DFT results

La3TaO7(110)/CaF2(111) heterojunction
functional: r2SCAN+rVV10 with HSE06 band edges
VBO (La3TaO7 relative to CaF2): 3.97 eV
CBO (La3TaO7 relative to CaF2): -0.59 eV

La3Mn2Si2N3 (I4/mmm, no. 139)
functional: r2SCAN meta-GGA
unscreened plasma frequency: 1.31 eV
RMS Fermi velocity: 2.39 ×10⁵ m/s
λ × ρ_0: 79.2 ×10⁻¹⁶ Ω m²
ω_p,min: 0.69 eV
largest principal plasma frequency: 1.53 eV
product of bulk resistivity and mean free path (ρ_0λ) along the optimal axis: 58.9 ×10⁻¹⁶ Ω m²

glassy Ge0.2Sb0.22Se0.58
functional: r2SCAN+rVV10
remark: a learned potential made the glass
harmonic c_V at 500 K: 0.282 J/g·K
harmonic c_V at 600 K: 0.283 J/g·K

SrAgSi3 (I4mm, no. 107)
functional: MACE-MPA-0 (machine-learned potential)
K_0: 66 GPa